Compound, Symmetry, Functional, Result
rhombohedral Ga4IrNi2Sr, "R-3m, rhombohedral", r2SCAN, D(EF) with spin-orbit interaction 0.46 per eV per atom
monoclinic ScTe5, "Cm, monoclinic", r2SCAN+rVV10, D(EF) with spin-orbit interaction 0.25 per eV per atom
rhombohedral Pt8YLa3, "R3m, rhombohedral", r2SCAN, D(EF) with spin-orbit interaction 0.31 per eV per atom; atomization energy per atom with SOC 5.87 eV/atom
orthorhombic IrRuFeNb, "Pmmm, orthorhombic", r2SCAN, D(EF) with spin-orbit interaction 0.59 per eV per atom; atomization energy per atom with SOC 6.17 eV/atom
hexagonal SnGaV4N2, "P-6m2, hexagonal", r2SCAN, D(EF) with spin-orbit interaction 0.51 per eV per atom
Ta3Sb, Pm-3n, r2SCAN, D(EF) with spin-orbit interaction 0.25 per eV per atom
tetragonal SnIn2Y, "I-4m2, tetragonal", r2SCAN, D(EF) with spin-orbit interaction 0.44 per eV per atom
rhombohedral Ir2EuSr7O12, "R32, rhombohedral", r2SCAN, D(EF) with spin-orbit interaction 0.39 per eV per atom
hexagonal Sn3Ru2NiSc3, "P-62m, hexagonal", r2SCAN, D(EF) with spin-orbit interaction 0.69 per eV per atom
tetragonal GaPt4Mg3, "I4/mmm, tetragonal", r2SCAN, D(EF) with spin-orbit interaction 0.19 per eV per atom
tetragonal Sn3Pt4Ba2Ge, "P-4m2, tetragonal", r2SCAN, D(EF) with spin-orbit interaction 0.47 per eV per atom
orthorhombic SnIn2Pt2RhY3, "Amm2, orthorhombic", r2SCAN, D(EF) with spin-orbit interaction 0.57 per eV per atom
orthorhombic Cu4PtPd2, "Immm, orthorhombic", r2SCAN, D(EF) with spin-orbit interaction 0.39 per eV per atom
MnCoIrGa, F-43m, r2SCAN, D(EF) with spin-orbit interaction 0.30 per eV per atom
cubic IrNiMgSc, "F-43m, cubic", r2SCAN, D(EF) with spin-orbit interaction 0.30 per eV per atom; atomization energy per atom with SOC 4.74 eV/atom
trigonal HfSc2Ba3O9, "P-3m1, trigonal", r2SCAN, D(EF) with spin-orbit interaction 0.49 per eV per atom